Calculated properties

compound; symmetry; functional; optical dielectric constant; refr. index; birefringence magnitude; optical reflectivity at photon energies below Eg; αel [Å³ per formula unit]
C2H2O4Pb (lead diformate); P2_12_12_1; DFT-HSE06; 3.23; 1.80; 0.064; 0.081; 10.5